Calculations on BaIrSn₃ (space group I4mm, no. 107) with DFT-r2SCAN yield a formation energy of -0.6 eV atom⁻¹.
Calculations on Pd2BeI (space group P4/nmm) with r²SCAN+rVV10 yield a formation energy of -0.4 eV atom⁻¹.
With r²SCAN+rVV10, we obtain for TlAgCdSe₂ (space group P3̄m1, no. 164) a formation energy of -0.4 eV atom⁻¹.
With DFT-r2SCAN, we obtain for Mg2NF (space group Pmma) a formation energy of -1.9 eV atom⁻¹.
Calculations on NaFe₄VO₈ (space group C2/m, no. 12) with r²SCAN+U yield a formation energy of -1.9 eV atom⁻¹.
Calculations on Ti₂TaAgCd (space group I4mm, no. 107) with DFT-r2SCAN yield a formation energy of 0.0 eV atom⁻¹.
With rev-vdW-DF2, we obtain for Tl₂HgO₂ (space group C2/m, no. 12) a formation energy of -0.6 eV atom⁻¹.
Calculations on ZrPdCuIn (space group F4̄3m, no. 216) with DFT-r2SCAN yield a formation energy of -0.5 eV atom⁻¹.
With DFT-r2SCAN, we obtain for FeSi-type RuSi (space group P213) a formation energy of -0.7 eV atom⁻¹. As measured, RuSi (phase not stated) has a formation enthalpy of -15.9 kcal/mol (298 K).
With DFT-r2SCAN, we obtain for Rb₂KYF₆ (space group R3̄, no. 148) a formation energy of -3.6 eV atom⁻¹.
Calculations on ZnGaAsTe (space group Pmn2₁, no. 31) with r²SCAN+rVV10 yield a formation energy of -0.5 eV atom⁻¹.
Calculations on Ta₂MoB₆ (space group R3̄m, no. 166) with rSCAN yield a formation energy of -0.5 eV atom⁻¹.
With r²SCAN+U, we obtain for TlCoO₂ (space group R3̄m, no. 166) a formation energy of -0.8 eV atom⁻¹.
Calculations on TiTcH₃ (space group P4/nmm, no. 129) with DFT-r2SCAN yield a formation energy of -0.3 eV atom⁻¹.
Calculations on VPt₂Zn (space group P4/mmm, no. 123) with DFT-r2SCAN yield a formation energy of -0.6 eV atom⁻¹.
Calculations on CrFe₂B₂ (space group P4/mbm, no. 127) with DFT-PBE yield a formation energy of -0.2 eV atom⁻¹.
With DFT-r2SCAN, we obtain for Cu₂O(SeO₃) (copper oxyselenite) (space group C2/m, no. 12) a formation energy of -0.8 eV atom⁻¹.
Calculations on Li₄CrSbO₆ (space group C2, no. 5) with DFT-r2SCAN yield a formation energy of -2.2 eV atom⁻¹.
With DFT-r2SCAN, we obtain for GdHg₇ (space group Fm3̄m, no. 225) a formation energy of -0.2 eV atom⁻¹.
Calculations on CsTaNbTe₄ (space group Pmm2, no. 25) with vdW-DF3-opt2 yield a formation energy of -0.6 eV atom⁻¹.
Calculations on Bi₂NbBr₂ (space group Immm, no. 71) with DFT-PBE yield a formation energy of -0.2 eV atom⁻¹.
Calculations on TaWN (space group P3m1, no. 156) with DFT-PBEsol yield a formation energy of -0.5 eV atom⁻¹.
Calculations on La₃Th₂C₃ (space group R3̄m, no. 166) with r²SCAN+rVV10 yield a formation energy of -0.3 eV atom⁻¹.
With r²SCAN+rVV10, we obtain for H₃AsO₃ (arsenous acid) (space group P3̄, no. 147) a formation energy of -1.1 eV atom⁻¹.
Calculations on Ca₂B₂O₅ (calcium pyroborate) (space group P2₁/c, no. 14) with DFT-r2SCAN yield a formation energy of -3.1 eV atom⁻¹. When Ca2B2O5 (P21/c) is measured, the formation enthalpy is -3.1489 eV/atom (298 K).
With r²SCAN+U, we obtain for CsCoCl₃ (cesium cobalt trichloride) (space group P6₃/mmc, no. 194) a formation energy of -1.6 eV atom⁻¹.
Calculations on Cd₂TeSe (space group Cm, no. 8) with PET-OMAD-S (machine-learned potential) yield a formation energy of -0.5 eV atom⁻¹.
With r²SCAN+U, we obtain for Fe₂ThUO₆ (space group Pmc2₁, no. 26) a formation energy of -2.9 eV atom⁻¹.
With DFT-r2SCAN, we obtain for NbP3O10 (space group P21/c) a formation energy of -2.4 eV atom⁻¹.
Calculations on TiMoS₄ (space group P6̄m2, no. 187) with optB88-vdW (remark: doubtful: it includes the strain energy of another functional's geometry) yield a formation energy of -1.2 eV atom⁻¹.
With MACE-MPA-0 (machine-learned potential), we obtain for SrMgCuAs₂ (space group P3m1, no. 156) a formation energy of -0.7 eV atom⁻¹.
Calculations on MnIrP (space group P4/nmm, no. 129) with DFT-r2SCAN yield a formation energy of -0.5 eV atom⁻¹.